compound, space group, system, theory, remark, result
CaGa2O4, P21/c, "(100) surface, ending in half a plane of Ca over O, from the bulk band edges", r2SCAN, -, surface IP 6.25 eV
Ba2In, P-62m, -, r2SCAN, -, ΔEf -0.41 eV atom⁻¹
RbHo(SeO4)2, #147, -, r²SCAN shifted to the HSE06 gap, 4f levels left out, photon energy hν at the 1 per micron onset of direct absorption 6.74 eV; calculated offset of the absorption onset above the band gap 0.58 eV; photon energy hν at the 10 per micron onset of direct absorption 7.14 eV; direct-transition absorption coefficient α(589 nm) 0.00 per μm; ideal PCE at 0.5 μm absorber thickness (direct transitions only) 0.0 %
ordered Mg0.25Cd0.75S0.75Se0.25, #156, under biaxial strain of +2.4% in the (0001) plane, HSE06, -, calculated minimum direct energy gap 2.105 eV
Ca3Tl intermetallic, #225, "(111) face, top layer a half layer of Ca, then Ca and Ca", r2SCAN, -, work function 2.91 eV
YSiF7, #4, temp. 300 K, r2SCAN, -, median free path of the heat carriers 8.0 nm; median group velocity of heat-carrying phonons 3.0 km/s; median phonon scattering time for heat-carrying modes 2.8 ps
lithium titanium molybdenum oxide (LiTiMoO4), #63, -, HSE06, -, calculated bandgap 2.94 eV
LaPuZn2Sb2O2, #99, -, r2SCAN, -, avg. Bader vol. (La) 20.3 Å^3; avg. Bader vol. (Pu) 20.6 Å^3; avg. Bader vol. (Zn) 15.8 Å^3; avg. Bader vol. (Sb) 34.3 Å^3; avg. Bader vol. (O) 13.3 Å^3